Crystal & Space group & Theory & Refractive index n at 589 nm (below the direct band gap) & Computed blueshift of the optical absorption onset from the electronic band gap [eV] & Birefringence Δn at 589 nm & n(589 nm) \\
\hline
LaCdScO$_4$ & Pnma & an independent-particle absorption spectrum (r2SCAN, shifted to HSE06's gap) & 2.13 & 0.17 & 0.069 & 2.13 \\